Simulation summary

1. SrRu2Sb2 in I4/mmm: DFT-PBEsol theoretical density 8.02 g/cc, density of states at the Fermi energy 0.34 per eV per atom
2. PbSn2P3 in C2/m: r2SCAN+rVV10 theoretical density 5.61 g/cc, E_hull (compound itself excluded from the hull) 44 meV/atom, cohesion energy 3.46 eV per atom, density of states at the Fermi energy 0.03 per eV per atom
3. AgCuS (silver copper sulfide) in Pnma, orthorhombic: DFT-PBEsol theoretical density 6.62 g/cc [experiment: AgCuS (stromeyerite, Cmcm): density = 6.26 g/cm³]
4. CsAgPo in P4/nmm, tetragonal: DFT-PBEsol theoretical density 6.84 g/cc
5. KAg5Nb2O8 in P-4: DFT (r2SCAN) theoretical density 5.46 g/cc, E_hull (compound itself excluded from the hull) 133 meV/atom, cohesion energy 4.62 eV per atom
6. IrCuBe2 in Fm-3m: DFT (r2SCAN) theoretical density 11.14 g/cc, cohesion energy 5.07 eV per atom, density of states at the Fermi energy 0.28 per eV per atom
7. Sc8B2C3 in R-3m: DFT (r2SCAN) theoretical density 3.23 g/cc, E_hull (compound itself excluded from the hull) 34 meV/atom, cohesion energy 5.76 eV per atom, density of states at the Fermi energy 0.53 per eV per atom
8. LaOs2Si2B in P4/mmm, tetragonal: DFT (r2SCAN) theoretical density 10.31 g/cc, E_hull (compound itself excluded from the hull) 131 meV/atom, cohesion energy 6.51 eV per atom, density of states at the Fermi energy 0.38 per eV per atom
9. V8O7Cl2 in P-3m1, trigonal: r2SCAN+rVV10 theoretical density 5.11 g/cc, cohesion energy 5.78 eV per atom
10. SrMnO2 (strontium manganese oxide) in P3121, trigonal: r2SCAN+U theoretical density 4.54 g/cc, E_hull (compound itself excluded from the hull) 60 meV/atom
11. InBN2 in P-4m2, tetragonal: DFT-PBEsol theoretical density 6.435 g/cc, mean NN distance 1.776 Å, lattice constant a 2.919 Å, c 4.653 Å, average of the 4 shortest interatomic distances from the B site 1.664 Å
12. Zr4Tc4Si7 (zirconium technetium silicide) in I4/mmm, tetragonal: DFT (r2SCAN) theoretical density 6.67 g/cc, E_hull (compound itself excluded from the hull) 88 meV/atom, cohesion energy 6.11 eV per atom, density of states at the Fermi energy 0.48 per eV per atom
13. SrMgTe2 (strontium magnesium telluride) in P21/c, monoclinic: r2SCAN+rVV10 theoretical density 4.38 g/cc, E_hull (compound itself excluded from the hull) 112 meV/atom, cohesion energy 3.62 eV per atom
14. CsPO2F2 in I41md, tetragonal: r2SCAN+rVV10 theoretical density 3.53 g/cc, E_hull (compound itself excluded from the hull) 26 meV/atom, cohesion energy 4.70 eV per atom
15. LiVSe2 in P63/mmc: DFT (r2SCAN) theoretical density 5.01 g/cc, E_hull (compound itself excluded from the hull) 47 meV/atom, cohesion energy 3.94 eV per atom
16. Na7Fe2O6 in P21/m: DFT (r2SCAN) theoretical density 3.08 g/cc, E_hull (compound itself excluded from the hull) 41 meV/atom, cohesion energy 3.80 eV per atom
17. intermetallic ZrTiGa in P63/mmc, hexagonal: DFT (r2SCAN) theoretical density 6.44 g/cc, cohesion energy 4.87 eV per atom, density of states at the Fermi energy 0.91 per eV per atom
18. intermetallic TbCd3 in P63/mmc, hexagonal: DFT (r2SCAN) theoretical density 8.88 g/cc, E_hull (compound itself excluded from the hull) -21 meV/atom, density of states at the Fermi energy 0.47 per eV per atom
19. Cs2BiSb in P212121: r2SCAN+rVV10 theoretical density 5.17 g/cc, E_hull (compound itself excluded from the hull) 2 meV/atom, cohesion energy 2.30 eV per atom
20. RbKBiAs in P212121: r2SCAN+rVV10 theoretical density 4.54 g/cc, E_hull (compound itself excluded from the hull) 19 meV/atom, cohesion energy 2.36 eV per atom
21. SnSeS in P2/m, monoclinic: r2SCAN+rVV10 theoretical density 5.14 g/cc, E_hull (compound itself excluded from the hull) 7 meV/atom, cohesion energy 3.56 eV per atom
22. KBBr4 in Cmcm, orthorhombic: DFT-PBE theoretical density 2.78 g/cc, cohesion energy 3.05 eV per atom
23. intermetallic Pt5Ga3 in Pbam, orthorhombic: DFT-PBE theoretical density 16.07 g/cc, E_hull (compound itself excluded from the hull) 18 meV/atom, cohesion energy 4.99 eV per atom, density of states at the Fermi energy 0.33 per eV per atom
24. intermetallic YTh2Fe in Cmcm, orthorhombic: DFT (LDA) theoretical density 10.41 g/cc, density of states at the Fermi energy 1.05 per eV per atom